Calculated properties

With r²SCAN, we obtain for hexagonal Cs2S2O6 (P6_3mc) a calculated VBM–CBM gap of 6.11 eV. With r²SCAN+rVV10, we obtain for K3Cu3Ta2S8 (C2/c) a formation energy from the elements of -1.12 eV per atom. With r²SCAN with spin–orbit coupling, we obtain for monoclinic NaSnBrF2 (P2_1/m) a magnitude of the valence-band spin splitting of 0.00 meV, a coefficient α of the SOC-induced valence-band spin splitting of 0.00 eV Å, a spin splitting Δ_CB of 0.00 meV and a spin-splitting parameter α of the conduction band of 0.00 eV Å. Calculations on orthorhombic TlGeBr3 (Pnma) with r²SCAN+rVV10 yield a ΔE_hull of 0.0 meV per atom, a cohesion energy of 2.92 eV per atom, a calculated density of 5.79 g/cm^3 and a DFT+SOC formation energy of -0.707 eV per atom. With r²SCAN, we obtain for Ba3Ga4Al2 (C2/m) a mean net atomic charge of Ba from Bader analysis of 1.16 e, a mean net atomic charge of Ga from Bader analysis of -1.11 e and a mean net atomic charge of Al from Bader analysis of 0.49 e. Calculations on orthorhombic Cu4AlP2 (Pmm2) with r²SCAN+rVV10 yield a formation energy from the elements of 0.04 eV per atom. With r²SCAN, we obtain for tetragonal ScZr2Al (P4/mmm) a volume of 21.6 Å3/atom. Calculations on rhombohedral RbTaO3 (R-3) (constrained to the KTaO3 lattice) with HSE yield a lowest Γ-point phonon frequency excluding acoustic modes (imaginary reported as negative) of 91.85 cm-1. Calculations on monoclinic RbCo3O6 (C2/m) with GGA-PBEsol yield a volume of 13.3 Å3/atom. Calculations on rhombohedral ordered Mg0.25Cd0.25Zn0.5O (R3m) with r²SCAN+rVV10 yield a hole effective mass m_h* harmonically averaged over directions of 0.732 m₀. Calculations on crystalline MgTa on amorphous Al2O3 with r²SCAN with HSE06 band edges (remark: a learned potential made the glass; doubtful) yield a hole barrier height of 4.801 eV. With GGA-PBEsol, we obtain for tetragonal ordered ScZr0.5Ti0.5Cu4 (I4/mmm) a lowest Γ-point phonon frequency excluding acoustic modes (imaginary reported as negative) of 40.82 cm-1.